Computed values

Task: estimate the r²SCAN result for NbFe2Pd (P4/mmm).
Answer: saturation magnetisation μ_0M_s 0.61 T and electron spin polarisation at εF -90 %

Q: What does HSE give for melt-quenched amorphous SiSrYON (23.2 at.% Si, 15.9 at.% Sr, 3.9 at.% Y, 34.8 at.% O and 22.2 at.% N) (remark: a learned potential made the glass)?
A: The computed band gap including tail states is 3.862 eV.

Task: estimate the r²SCAN+rVV10 result for BaAgSb(10-10) (P63/mmc)/CaO(100) (Fm-3m).
Answer: work per unit area to separate the interface into two free surfaces 0.509 J/m², shortest film–substrate distance 2.29 Å and dipole potential step across the interface 0.804 eV

Q: What does r²SCAN give for Nb6MoCo (I4/mmm, #139)?
A: The L* (CIELAB colour) is 84, the redness (a*) is 0.00, the CIELAB yellow-blue coordinate b* is 4 and the C*ab is 4.

Q: What does r²SCAN give for Fe3Co2Ir3 (Pmmm, #47)?
A: The average Bader charge of Fe is 0.63 e, the average Bader charge of Co is 0.20 e and the average Bader charge of Ir is -0.76 e.

Task: estimate the GGA-PBEsol result for La9CoNi2Bi3 (P-3m1, #164) (remark: doubtful: the cell and its end members may not have kept one structure).
Answer: alloy formation enthalpy from the Pm-3m parent compounds La3CoBi and La3NiBi -0.427 meV per atom

Q: What does r²SCAN+rVV10 give for Fm-3m CaF2(111) on R3m InSe(0001)?
A: The work per unit area to separate the interface into two free surfaces is 0.329 J/m², the shortest film–substrate distance is 3.26 Å and the dipole potential step across the interface is 0.125 eV.

Q: What does r²SCAN+U+rVV10 shifted to the HSE06 gap give for KIn2CrCl6 (P21/c, #14)?
A: The computed absorption onset relative to the band gap is 0.13 eV, the α_direct at λ = 589 nm is 0.00 per μm and the maximum theoretical PV efficiency for a 0.5-micrometer-thick absorber (direct absorption only) is 11.5 %.

Task: estimate the r²SCAN result for Zr4TaRu5 (P4/mmm, #123).
Answer: C11 339 GPa, C12 145 GPa, C13 133 GPa, C33 343 GPa, C44 71.8 GPa and C66 71.0 GPa

Q: What does r²SCAN+rVV10 with HSE06 band edges give for interstitial H in Ge2TeSe (Pm) (in the growth that favours it most)?
A: The formation energy at the VBM for charge state +1 is 1.84 eV, the formation energy at the VBM for charge state 0 is 1.39 eV and the formation energy at the VBM for charge state -1 is 1.40 eV.

Task: estimate the TASK result for TaO(AsO4) (P4/n, #85).
Answer: computed electronic band gap 4.8 eV

Q: What does r²SCAN give for NiMnTe3 (R-3, #148)?
A: The total magnetic moment per atom is 0.0 Bohr magnetons per atom.